Simulation summary

- orthorhombic indium antimonate (space group No. 65): r2SCAN+rVV10 unit cell volume 146.5 Å³, number of formula units Z 2, volume per atom 12.21 Å³
- monoclinic silver(I) carbonate: r2SCAN+D3(BJ) unit-cell volume (12 atoms) 146.0 Å³, volume per atom 12.17 Å³
- V3Se2 (space group I4/mmm): r2SCAN+rVV10 volume of the unit cell (Z = 2) 164.9 Å³
- AuAgS4 (space group P2/c): r2SCAN meta-GGA unit cell volume (12 atoms) 250.3 Å³
- SrMgAg2 (space group Pnma): r2SCAN+rVV10 unit-cell volume 399.8 Å³, number of formula units Z 4
- cubic antiperovskite Ba3SnO: MS-B86bl unit-cell volume (Z = 1) 165.8 Å³
- tetragonal silver tetrathiophosphate (space group No. 121): HSE06 hybrid DFT volume of the unit cell (Z = 2) 353.3 Å³, volume per atom 22.08 Å³
- orthorhombic SnGeO4 (space group No. 30): rigid-ion Morse (force field) cell volume (12 atoms) 127.6 Å³
- tetragonal CdFe2F6 (space group No. 136): r2SCAN+U cell volume (Z = 2) 237.6 Å³
- orthorhombic LiC (space group No. 63): r2SCAN meta-GGA volume of the unit cell 66.08 Å³, number of formula units Z 4
- trigonal NaZr2N3 (space group No. 164): HSE06 hybrid DFT unit-cell volume 77.10 Å³, number of formula units Z 1
- rhombohedral Y3Pd2 (space group No. 148): r2SCAN meta-GGA cell volume (hexagonal axes) 1103 Å³, number of atoms in the cell 45
- cubic HfPtZn2 (space group No. 225): SOGGA volume of the unit cell 238.9 Å³, number of formula units Z 4
- rutile platinum(IV) oxide: DFT (PBE) volume of the conventional unit cell 68.28 Å³, number of atoms in the cell 6
- zinc-blende magnesium selenide (space group No. 216): r2SCAN meta-GGA cell volume V (Z = 4) 210.3 Å³
- La6SnGe2 (space group Immm): r2SCAN meta-GGA unit cell volume (36 atoms) 1140 Å³